Calculated properties

Task: estimate the DFT-r2SCAN result for Y3HgC (space group Imma).
Answer: volume of the conventional unit cell (Z = 4) 465.4 Å³